[r²SCAN] CaLaCuSe2S [Cmcm]: Pugh's ratio B/G = 2.07, longitudinal wave speed c_L = 4.18 km s⁻¹, transverse elastic wave velocity v_t = 2.27 km s⁻¹, Debye velocity = 2.53 km s⁻¹, θ_Debye = 261 K, theoretical minimum κ_L = 0.58 W/(m·K)